Compound  Space group  Method  Result
Ti2InB6  R-3m, no. 166  r2SCAN  cell volume V (hexagonal axes) 253.0 Å³; number of atoms in the cell 27
Sn2Cd2STe2Se  Pm, no. 6  r2SCAN+rVV10  conventional cell volume 218.8 Å³; number of formula units Z 1
Na2CdOTe  P4/mmm, no. 123  PBEsol  unit cell volume (5 atoms) 96.03 Å³; volume per atom 19.21 Å³
Ta2AsTe  R-3m, no. 166  r2SCAN+rVV10  unit-cell volume (hexagonal axes) 499.4 Å³; number of formula units Z 6
Ba2TiSnO6  Fm-3m  rigid-ion Morse (force field)  volume of the unit cell 536.0 Å³; number of formula units Z 4; volume per atom 13.40 Å³
BaAuSi2P3  P21/m, no. 11  r2SCAN  unit cell volume 330.2 Å³; number of atoms in the cell 14
Zn2Cd3S3Te2  C2, no. 5  Stillinger-Weber (force field)  unit cell volume 519.5 Å³; number of formula units Z 2
LuFe2B2  I4/mmm, no. 139  r2SCAN  volume of the unit cell (10 atoms) 110.0 Å³